First-principles data

Within r2SCAN+U, double perovskite Ca₂CrMoO₆ is found to have a volume of the conventional unit cell of 226.2 Å³ and a number of atoms in the cell of 20.
Within r2SCAN, monoclinic La₂ScVS₆ (P2₁/c) is found to have a volume of the unit cell (Z = 2) of 437.2 Å³ and a volume per atom of 21.86 Å³.
Within r2SCAN+rVV10, hexagonal SrAuSb (P6₃/mmc) is found to have a cell volume V of 166.1 Å³ and a number of formula units Z of 2.
Within PBEsol, Fe (Fm-3m) (remark: doubtful) is found to have a unit-cell volume of 39.37 Å³, a number of atoms in the cell of 4 and a volume per atom of 9.843 Å³.
Within r2SCAN, Hf2VGe2 (P4/mbm) is found to have a volume of the conventional unit cell (Z = 2) of 171.6 Å³.
tetragonal Sc₂BN₃ (P4/mmm) was studied in r2SCAN, where its volume of the conventional unit cell equals 124.6 Å³, its number of formula units Z equals 2 and its volume per atom equals 10.38 Å³.
Within PBEsol, tetragonal TiS₂ (P4₂/mnm) is found to have a cell volume of 113.5 Å³ and a number of atoms in the cell of 6.
Within HSE06, orthorhombic RbLaF₄ (Pnma) is found to have a conventional cell volume (24 atoms) of 408.5 Å³.
Within r2SCAN, orthorhombic Nd₂Rh₃Ge₅ (Ibam) is found to have a volume of the unit cell (Z = 4) of 733.6 Å³.
CeMoO4Cl (Pc) was studied in optB88-vdW, where its cell volume (Z = 4) equals 436.5 Å³.
monoclinic La₃Ag₂Ga₄ (C2/m) was studied in r2SCAN, where its unit cell volume (18 atoms) equals 427.1 Å³.
orthorhombic Sc₂GeSe (Fmmm) was studied in r2SCAN, where its unit cell volume equals 1339 Å³, its number of atoms in the cell equals 64 and its volume per atom equals 20.92 Å³.
Within MACE-MPA-0 (machine-learned potential), trigonal In₅GaN₅As (P3m1) is found to have a cell volume (12 atoms) of 204.9 Å³ and a volume per atom of 17.07 Å³.
Within r2SCAN, tetragonal CoSn₄ (P4/nbm) is found to have a unit cell volume (10 atoms) of 229.8 Å³ and a volume per atom of 22.98 Å³.
ReNiSn (P-42m) was studied in PET-OMat-S (machine-learned potential), where its unit cell volume equals 205.4 Å³, its number of atoms in the cell equals 12 and its volume per atom equals 17.12 Å³.
Within HSE06, orthorhombic MgZn₂O₃ (Imm2) is found to have a cell volume (Z = 2) of 142.7 Å³.
Within r2SCAN+rVV10, tetragonal Mn₅PtAs₂ (I4/mcm) is found to have a unit cell volume of 497.6 Å³ and a number of formula units Z of 4.
rhombohedral Hg₂SeTe (R3m) was studied in r2SCAN, where its cell volume (hexagonal axes) equals 782.1 Å³ and its number of formula units Z equals 6.
tetragonal Re₂₀Zn₃Al₇ (P4/mmm) was studied in r2SCAN, where its unit cell volume (Z = 1) equals 426.6 Å³.
Nb3Mn3C (I41md) was studied in r2SCAN, where its unit cell volume (56 atoms) equals 801.9 Å³.
Within r2SCAN+rVV10, rhombohedral TlScSe₂ (R3̄m) is found to have a unit cell volume (hexagonal axes, Z = 3) of 307.7 Å³ and a volume per atom of 25.64 Å³.
orthorhombic YAuAg (Cmcm) was studied in vdW-DF3-opt2, where its volume of the conventional unit cell equals 254.7 Å³ and its number of atoms in the cell equals 12.
Sc3Cu2In (P4/mmm) was studied in PBEsol, where its unit cell volume equals 109.5 Å³, its number of formula units Z equals 1 and its volume per atom equals 18.24 Å³.
monoclinic C₁₈H₈N₄Te₂ (C2/m) was studied in r2SCAN+D3(BJ), where its conventional cell volume equals 695.2 Å³ and its number of formula units Z equals 2.